DFT results

According to rev-vdW-DF2, rhombohedral Pd$_{3}$TeSe$_{5}$ (R3) has a volume of the conventional unit cell (hexagonal axes) of 559.3 Å³, a number of atoms in the cell of 27 and a volume per atom of 20.72 Å³.
According to PBEsol, B7N3P3As (Imm2) has a volume of the conventional unit cell (Z = 2) of 258.0 Å³.
At the HSE06+D3 level, orthorhombic Bi$_{2}$Te$_{3}$ (Pnma) shows a volume of the conventional unit cell (Z = 4) of 696.4 Å³.
According to r2SCAN, Cd2Zn3O5 (Cmc21) has a volume of the conventional unit cell (40 atoms) of 508.8 Å³.
At the CHGNet 0.3.0 (machine-learned potential) level, cubic AuPdCs$_{2}$F$_{6}$ (Fm$\bar{3}$m) shows a volume of the conventional unit cell of 737.9 Å³ and a number of formula units Z of 4.
According to r²SCAN+rVV10, tetragonal Hg$_{2}$RbPBr$_{2}$ (P$\bar{4}$m2) has a volume of the conventional unit cell (Z = 1) of 188.3 Å³.
At the MACE-MPA-0 (machine-learned potential) level, orthorhombic NiPdSi$_{2}$ (Pmc2$_{1}$) shows a volume of the conventional unit cell of 107.1 Å³ and a number of formula units Z of 2.
According to rev-vdW-DF2, Mo3ReS6Se2 (P3m1) has a volume of the conventional unit cell (12 atoms) of 220.4 Å³.
At the r²SCAN+D3(BJ) level, tetragonal PoGa$_{2}$S$_{4}$ (I4/m) shows a volume of the conventional unit cell of 333.1 Å³ and a number of atoms in the cell of 14.
At the SevenNet-l3i5 (machine-learned potential) level, monoclinic Cr$_{2}$Mo$_{2}$C$_{3}$ (C2/m) shows a volume of the conventional unit cell of 152.8 Å³ and a number of atoms in the cell of 14.
At the HSE06 level, monoclinic Al$_{6}$BeO$_{10}$ (P2$_{1}$/c) shows a volume of the conventional unit cell of 1174 Å³, a number of formula units Z of 8 and a volume per atom of 8.630 Å³.
According to PBEsol, rhombohedral Sn$_{5}$Ge$_{4}$Si (R3m) has a volume of the conventional unit cell (hexagonal axes) of 850.3 Å³ and a number of formula units Z of 3.
At the LDA level, orthorhombic ZrB (Cmcm) shows a volume of the conventional unit cell (8 atoms) of 103.3 Å³.
According to PBEsol, In2GaP2Bi (P3m1) has a volume of the conventional unit cell of 163.7 Å³, a number of formula units Z of 1 and a volume per atom of 27.28 Å³.
According to PET-MAD-S 1.6 (machine-learned potential), AgInAt4 (I-4) has a volume of the conventional unit cell of 509.9 Å³ and a number of formula units Z of 2.
According to r²SCAN+rVV10, monoclinic CrKRbBr$_{4}$ (P2$_{1}$) has a volume of the conventional unit cell (Z = 2) of 457.9 Å³.